Simulation summary

| compound | space group | method | result |
|---|---|---|---|
| UBiTe | P4/nmm | r2SCAN+rVV10 | energy above hull 0.0 meV/atom; cohesive energy 4.50 eV/atom; states at Fermi level 0.56 per eV per atom; unenhanced Sommerfeld coefficient 3.96 mJ/(mol K²); density 10.41 g/cm³; formation energy with spin-orbit coupling -0.773 eV/atom |
| InRu4Hf3 | R-3m | r2SCAN meta-GGA | energy above hull 0.0 meV/atom; cohesive energy 6.55 eV/atom; states at Fermi level 0.46 per eV per atom; unenhanced Sommerfeld coefficient 8.72 mJ/(mol K²); density 13.14 g/cm³; formation energy with spin-orbit coupling -0.721 eV/atom |
| thallium(I) iodate (TlIO3) | R3m | r2SCAN meta-GGA | isochoric heat capacity (50 K) 50.0 J/(mol K); isochoric heat capacity (100 K) 71.5 J/(mol K); isochoric heat capacity (200 K) 92.5 J/(mol K); isochoric heat capacity (298 K) 103.5 J/(mol K); isochoric heat capacity (600 K) 117.5 J/(mol K); isochoric heat capacity (1000 K) 122.0 J/(mol K) |
| Hf2PdSb3 | P-4m2 | PBEsol+DMFT | electronic heat capacity coefficient γ 6.666 mJ/(mol K²) |